Calculated properties

We ran rev-vdW-DF2 on Zr3GeS2Se6 in P1 and found that its density of states within about 0.4 eV of the Fermi level is 0.338 states/eV per atom and its energy of mixing from Zr2SSe3 and Ge2SSe3 in the P-1 structure is 49.33 meV/atom.
When Au6CuInSn8 in P-3m1 is calculated with HSE12s (remark: doubtful), the density of states within about 0.4 eV of the Fermi level is 0.306 states/eV per atom.
When Cr5B3 in I4/mcm (at 12 GPa) is calculated with AM05, the density of states within about 0.4 eV of the Fermi level is 0.777 states/eV per atom.
When a Bi atom occupying a Sn lattice site (4-fold site) in Ca2Rh4Sn3Sb in C222 (1 in 9) is calculated with HSE06 hybrid DFT, the density of states within about 0.4 eV of the Fermi level is 0.381 states/eV per atom.
We ran r2SCAN meta-GGA on neutral N at an interstitial site in Sc4AuSeS2 in P2/m (32-atom cell) and found that its density of states within about 0.4 eV of the Fermi level is 0.514 states/eV per atom.
When Ag5Cu3 in P-4m2 is calculated with EV93, the density of states within about 0.4 eV of the Fermi level is 0.289 states/eV per atom.
We ran r2SCAN meta-GGA on Ba4Sr4Ca5 in P-1 and found that its density of states within about 0.4 eV of the Fermi level is 1.391 states/eV per atom.
We ran HISS on a neutral Si vacancy (next to 4 Si, 2 Ta, 1 Ti and 1 V) in TiTa2VSi8 in C2 (36-atom cell) and found that its density of states within about 0.4 eV of the Fermi level is 0.289 states/eV per atom.
When a Ru atom occupying a Si lattice site in Hf5Si3 in P6_3/mcm (1 in 12) is calculated with r2SCAN meta-GGA, the density of states within about 0.4 eV of the Fermi level is 0.546 states/eV per atom.
We ran r2SCAN+D3(BJ)-ATM on ZrMoSi2C4 in P3m1 (P3m1 order with 40% unlike pairs) (remark: doubtful: the average over energy may be far from the value at the Fermi level itself, and can even change the other way) and found that its density of states within about 0.4 eV of the Fermi level is 0.352 states/eV per atom.
We ran rev-vdW-DF2 on Co2ZrSi2 in I4/mmm and found that its density of states within about 0.4 eV of the Fermi level is 0.586 states/eV per atom.
We ran MS2 on Nb6C5N in P-31m and found that its density of states within about 0.4 eV of the Fermi level is 0.418 states/eV per atom.
When Ta16Cu2Au2AlGa3 in I422 is calculated with r2SCAN meta-GGA, the density of states within about 0.4 eV of the Fermi level is 0.609 states/eV per atom.
When a Pd atom occupying a Si lattice site (next to 4 Hf and 4 Si) in hafnium disilicide in C2/c (1 in 20) is calculated with r2SCAN meta-GGA, the density of states within about 0.4 eV of the Fermi level is 0.237 states/eV per atom.
We ran TPSS on Y3CdN in P4/mmm and found that its density of states within about 0.4 eV of the Fermi level is 0.983 states/eV per atom.
We ran r2SCAN meta-GGA on La3FeC3 in Cmcm and found that its density of states within about 0.4 eV of the Fermi level is 0.470 states/eV per atom, its spin polarisation near the Fermi level is 5.38 % and its largest spin moment on one atom is 1.424 μB.
We ran r2SCAN meta-GGA on a neutral Au vacancy in Nb7Au in P4/mmm (32-atom cell) and found that its density of states within about 0.4 eV of the Fermi level is 0.931 states/eV per atom.
When neutral C at an interstitial site in SrZnSi in P6_3/mmc (24-atom cell) is calculated with mBEEF (remark: doubtful: the average over energy may be far from the value at the Fermi level itself, and can even change the other way), the density of states within about 0.4 eV of the Fermi level is 0.235 states/eV per atom.
When TiNiPd2 in P4/mmm is calculated with HISS, the density of states within about 0.4 eV of the Fermi level is 0.452 states/eV per atom and the energy of mixing from TiNi3 and TiPd3 in the Pm-3m structure is 43.31 meV/atom.
When a Cd atom occupying an Al lattice site (site 1 of 4) in Ti5Mo3Al4N4 in P3m1 (25% Cd) is calculated with HSE06 hybrid DFT, the density of states within about 0.4 eV of the Fermi level is 0.444 states/eV per atom.
When neutral Mo on the vanadium site (8-fold site) in V6Mo5Ir in Immm (24-atom cell) is calculated with r2SCAN+D3(BJ)+SOC, the density of states within about 0.4 eV of the Fermi level is 0.544 states/eV per atom.
When Nb4AlC3 in P6_3/mmc is calculated with DFT-LDA, the density of states within about 0.4 eV of the Fermi level is 0.320 states/eV per atom.
When Ta8Pb in I4/mmm is calculated with GGA-PBEsol, the density of states within about 0.4 eV of the Fermi level is 0.946 states/eV per atom.
When a Sb atom occupying a Ge lattice site in BaMg2Zn2Ge2 in R-3m (1 in 8) is calculated with SOGGA, the density of states within about 0.4 eV of the Fermi level is 0.247 states/eV per atom.